DFT results

strontium lithium oxide SrLiO2 in P4/mmm by r2SCAN-L -> unit-cell volume (4 atoms) 52.85 Å³
Pt3Pd3Ag3AlIn2 in Cmm2 by r2SCAN meta-GGA -> unit-cell volume 390.5 Å³, number of formula units Z 2, volume per atom 16.27 Å³
platinum nickel silicide PtNiSi in F-43m by PET-OMat-S (machine-learned potential) -> unit-cell volume (12 atoms) 176.8 Å³
scandium titanium palladium nitride ScTi2PdN in I4/mcm by DFT (PBEsol) -> unit-cell volume (20 atoms) 283.4 Å³
B7N6Sb in R3m by DFT (PBEsol) -> unit-cell volume (hexagonal axes) 316.1 Å³, number of formula units Z 3, volume per atom 7.527 Å³
MgAu2SiSe4 in I-42m by HISS+SOC -> unit-cell volume (16 atoms) 390.3 Å³
Mg3Cd3Te5Se in Cm by PET-OMat-S (machine-learned potential) -> unit-cell volume (24 atoms) 821.4 Å³, volume per atom 34.22 Å³
aluminum gallium nitride AlGa3N4 in Pm by DFT (PBE) -> unit-cell volume 91.81 Å³, number of formula units Z 1, volume per atom 11.48 Å³
CuSnAgIn in Pmm2 by SevenNet-0 (machine-learned potential) -> unit-cell volume (Z = 2) 167.2 Å³
TiPdAu2 intermetallic in Pmmn by DFT (PBEsol) -> unit-cell volume 127.1 Å³, number of atoms in the cell 8
Ca2Au6In intermetallic in Fm-3m by PET-MAD-S 1.6 (machine-learned potential) -> unit-cell volume (Z = 4) 817.3 Å³
yttrium tin sulfide Y5SnS4 in I4/m by r2SCAN meta-GGA -> unit-cell volume (20 atoms) 460.6 Å³, volume per atom 23.03 Å³
LaTa2Sn2 in I4/mmm by PET-OMAD-S (machine-learned potential) -> unit-cell volume (Z = 2) 233.0 Å³
Zr4PdHg intermetallic in P4/mmm by r2SCAN+rVV10 -> unit-cell volume (Z = 1) 126.3 Å³, volume per atom 21.04 Å³
chromium niobium tungsten nitride Cr3Nb2WN6 in Cmmm by PET-OMat-S (machine-learned potential) -> unit-cell volume 237.9 Å³, number of atoms in the cell 24
Hg2SO4 in P2/c by BLYP -> unit-cell volume (14 atoms) 275.1 Å³